First-principles data

crystal & space group & system & method & remark & result \\
\hline
η′-Cu6Sn5 (001) deposited on trigonal platinum diselenide (0001) & - & - & r²SCAN+rVV10 & - & work of separation W_sep 0.77 J/m2; shortest nearest-neighbor distance across the interface 2.31 Å; contact potential difference -0.47 eV \\
Co2AgAl & P3m1 & [1-100] axis strained uniaxially by -1% & EAM (force field) & - & min. optical phonon freq. at Γ (imag. as negative) 70.05 cm⁻¹ \\
Mo2NiPt & P2/m & superlattice with a 4 + 4 repeat & hybrid DFT (HSE06) & - & mean atomic volume 13.9 Å3/atom \\
double perovskite tricalcium tungstate (10-1)/cubic indium antimonide (110) interface & - & - & r²SCAN+rVV10 with HSE06 band edges & - & valence band offset (Ca3WO6 relative to InSb) -3.61 eV; conduction band offset (Ca3WO6 relative to InSb) 0.92 eV \\
Y2PtSi & Amm2 & - & DFT (r2SCAN) & - & rigidity modulus 42.9 GPa; E 112 GPa; Poisson ratio 0.31; density ρ 7.46 g/cm³; bulk modulus of elasticity 97.6 GPa; universal anisotropy index A^U 0.51 \\
AgInS2 & Pna21 & S 2p3/2 core level & hybrid DFT (HSE06) & - & VBM-referenced binding energy (BE) 160.54 eV \\
HfPt3/InGaP2 (001) & - & - & DFT (r2SCAN) & - & specific interface energy γ_i 1.08 J/m2 \\
Sc2CoPt & P4/mmm & - & DFT (r2SCAN) & - & magnetic moment per atom 0.19 μB/atom \\
4H-SiC & - & substitutional K on the Si site, at (0, 0, 0), Wyckoff 2a & r²SCAN with HSE06 band edges & - & (+1/0) thermodynamic transition level above the valence band edge 1.27 eV; (+1/0) thermodynamic transition level below the conduction band edge 1.87 eV; (0/−1) thermodynamic transition level above the valence band edge 1.88 eV; (0/−1) thermodynamic transition level below the conduction band edge 1.26 eV; (−1/−2) thermodynamic transition level above the valence band edge 2.23 eV; (−1/−2) thermodynamic transition level below the conduction band edge 0.91 eV \\
Pd3AuSb6Te2 & R-3 & - & DFT (r2SCAN) & - & 5p-projected electron count per Sb site in the occupied bands 3.3; normalized first moment of the occupied Sb 5p projected density of states about E_F -3.18 eV; 5s-projected electron count per Te site in the occupied bands 1.9; normalized first moment of the occupied Te 5s projected density of states about E_F -11.99 eV; 5p-projected electron count per Te site in the occupied bands 4.0; normalized first moment of the occupied Te 5p projected density of states about E_F -3.88 eV \\
Zr2Nb2Zn & P4/mmm & - & r²SCAN with the coupling to phonons & - & Sommerfeld constant from r2SCAN with any spin-orbit coupling correction included 18.59 mJ/(mol K²) \\
Sn(SO4)2 & C2/c & - & r²SCAN+rVV10 & - & inter-chain binding energy per unit length 134 meV/Å \\
Ni9Zn2SbN3 & P4/mmm & - & DFT (r2SCAN) & - & ΔE_f -0.09 eV per atom \\
TaV2N & C2/m & - & DFT (r2SCAN) & - & plasma energy ħω_p 4.05 eV; square root of the mean-square Fermi velocity 3.89 ×10⁵ m/s; ρ_0λ product 13.1 ×10⁻¹⁶ Ω m²; lowest plasma frequency ω_p 3.77 eV; maximum Drude plasma frequency 4.28 eV; resistivity–mean free path product along the best axis 11.7 ×10⁻¹⁶ Ω m² \\
InOCl & Pmmn & - & G0W0 from r²SCAN, before the exciton & - & calculated G₀W₀ quasiparticle gap (excitonic effects neglected) 4.34 eV \\
β-Si3N4 & - & pair made of substitutional Hf on the Si site and Si on the N site & hybrid DFT (HSE06) & - & metastable (+2/+1) thermodynamic transition level above the valence band edge 1.43 eV; metastable (+2/+1) thermodynamic transition level below the conduction band edge 4.35 eV \\
Ti8O13 & R-3 & - & DFT (r2SCAN) & - & density ρ 4.08 g/cm³; decomposition energy ΔE_d (compound minus competing phases) 29 meV/atom; E_coh per atom 6.73 eV per atom \\
TiRu7O16 & Immm & - & DFT (r2SCAN) & - & bulk modulus 262 GPa \\
CoAu2Ga2 & P3m1 & - & PET-OMat-S (machine-learned potential) & without LO-TO splitting & top zone-centre optical mode 218 cm⁻¹ \\
Bi2Sb3P3 & R3m & - & r²SCAN+rVV10 & - & magnetic moment per atom 0.00 μB/atom \\
Sc4Ag2ZnAl & R-3m & - & DFT (r2SCAN) & - & a 4.806 Å; lattice parameter c 23.50 Å; density ρ 5.170 g/cm³; average distance from each atom to its closest neighbor 2.904 Å \\
YGaBr & P-3m1 & - & r²SCAN+rVV10 & - & imaginary dielectric function ε_2 (interband only) at 3 eV 7.2; imaginary dielectric function ε_2 (interband only) at 5 eV 5.7 \\
C12H26Cl2N2O2 & P-1 & - & DFT (r2SCAN) & - & r2SCAN-calculated gap in the absence of spin-orbit effects 6.07 eV \\
Na2Ti6O13 & C2/m & - & DFT (r2SCAN) & - & mean force-constant self-term for Na 21 N/m; mean force-constant self-term for Ti 390 N/m; mean force-constant self-term for O 218 N/m \\